Simulation summary

Task: estimate the HISS+SOC result for Cd4PbS3Te2 (R3m).
Answer: volume of the unit cell (hexagonal axes) 921.3 Å³, number of formula units Z 3 and volume per atom 30.71 Å³

Q: What does DFT (r2SCAN) give for tetragonal Zr3Ga (I-42m)?
A: The volume of the unit cell (Z = 8) is 681.6 Å³.

Q: What does BEEF-vdW give for hexagonal LaGa2 (P6/mmm)?
A: The volume of the unit cell is 73.04 Å³ and the number of atoms in the cell is 3.

Task: estimate the DFT (r2SCAN) result for Cs2MoCdF6 (Fm-3m) (remark: doubtful).
Answer: volume of the unit cell 768.2 Å³ and number of atoms in the cell 40

Task: estimate the PET-MAD-S 1.6 (machine-learned potential) result for ScAgPb (F-43m).
Answer: volume of the unit cell (12 atoms) 287.1 Å³ and volume per atom 23.93 Å³

Q: What does PET-OMAD-S (machine-learned potential) give for tetragonal IrNi (P4/mmm)?
A: The volume of the unit cell is 24.56 Å³ and the number of atoms in the cell is 2.

Q: What does DFT (r2SCAN) give for RuPt8 (I4/mmm)?
A: The volume of the unit cell (18 atoms) is 274.7 Å³.

Q: What does PET-OMat-S+D3(BJ) (machine-learned potential) give for monoclinic Cd3Hg3S2Te4 (Pm)?
A: The volume of the unit cell is 380.3 Å³ and the number of atoms in the cell is 12.

Q: What does DFT (r2SCAN) give for tetragonal Sr2MgZnN (P4/mmm)?
A: The volume of the unit cell (5 atoms) is 120.2 Å³ and the volume per atom is 24.05 Å³.

Q: What does DFT-PBE give for rock-salt ScAs (Fm-3m)?
A: The volume of the unit cell is 165.4 Å³ and the number of formula units Z is 4.

Task: estimate the DFT-PBEsol result for orthorhombic TaCo2 (Cmcm).
Answer: volume of the unit cell 148.1 Å³ and number of formula units Z 4

Q: What does r2SCAN+rVV10 give for cubic PdAuIn2 (Fm-3m)?
A: The volume of the unit cell (Z = 4) is 293.3 Å³ and the volume per atom is 18.33 Å³.

Q: What does r2SCAN+D4 give for zincospiroffite (Zn2Te3O8)?
A: The volume of the unit cell is 753.5 Å³ and the number of formula units Z is 4.

Q: What does DFT-PBEsol give for zinc-blende CdS (F-43m)?
A: The volume of the unit cell (Z = 4) is 199.3 Å³.

Q: What does r2SCAN+rVV10 give for trigonal SrMg2P2 (P-3m1)?
A: The volume of the unit cell (5 atoms) is 114.8 Å³.

Task: estimate the r2SCAN+rVV10 result for tetragonal WGeSi (I4mm).
Answer: volume of the unit cell 84.78 Å³ and number of formula units Z 2